DFT results

Formula, Space group, Functional, Result
TiCoSi, P21/m, r2SCAN, average partial charge on titanium by Bader partitioning 1.42 e; average partial charge on cobalt by Bader partitioning -0.75 e; average partial charge on silicon by Bader partitioning -0.66 e
TlRu(SO4)2, C2/m, r2SCAN, average partial charge on thallium by Bader partitioning 0.90 e; average partial charge on ruthenium by Bader partitioning 1.72 e; average partial charge on sulfur by Bader partitioning 4.05 e; average partial charge on oxygen by Bader partitioning -1.34 e
Y3NiRh2, P4/mmm, r2SCAN, average partial charge on yttrium by Bader partitioning 1.57 e; average partial charge on nickel by Bader partitioning -1.43 e; average partial charge on rhodium by Bader partitioning -1.65 e
Sc4GaGeO, Cmcm, r2SCAN, average partial charge on scandium by Bader partitioning 1.49 e; average partial charge on gallium by Bader partitioning -2.22 e; average partial charge on germanium by Bader partitioning -2.23 e; average partial charge on oxygen by Bader partitioning -1.52 e
Y2ScRh3, Cmmm, r2SCAN, average partial charge on yttrium by Bader partitioning 1.60 e; average partial charge on scandium by Bader partitioning 1.59 e; average partial charge on rhodium by Bader partitioning -1.59 e
Mn4Co8Ga3Al, R-3m, r2SCAN, average partial charge on manganese by Bader partitioning 0.50 e; average partial charge on cobalt by Bader partitioning -0.55 e; average partial charge on gallium by Bader partitioning 0.18 e; average partial charge on aluminum by Bader partitioning 1.89 e
GdPtGe, Pnma, r2SCAN, average partial charge on gadolinium by Bader partitioning 1.64 e; average partial charge on platinum by Bader partitioning -1.43 e; average partial charge on germanium by Bader partitioning -0.21 e
Ti2ZnN, P63/mmc, r2SCAN, average partial charge on titanium by Bader partitioning 1.44 e; average partial charge on zinc by Bader partitioning -0.95 e; average partial charge on nitrogen by Bader partitioning -1.93 e